DFT results

1. MgGa2Ge (space group P4/mmm): GGA-PBEsol volume of the unit cell (Z = 1) 72.02 Å³
2. PbSrGeSe4 (space group No. 40): PET-OMat-S (machine-learned potential) volume of the unit cell 846.3 Å³, number of atoms in the cell 28